Simulation summary

When tetragonal Ag$_9$BiIn$_2$ in P4/mmm is calculated with r²SCAN, the Im ε$_{inter}$ at ħω = 0.5 eV is 109, the Im ε$_{inter}$ at ħω = 0.75 eV is 54, the Im ε$_{inter}$ at ħω = 1 eV is 37, the Im ε$_{inter}$ at ħω = 1.25 eV is 28, the Im ε$_{inter}$ at ħω = 1.5 eV is 19 and the Im ε$_{inter}$ at ħω = 2 eV is 9.7.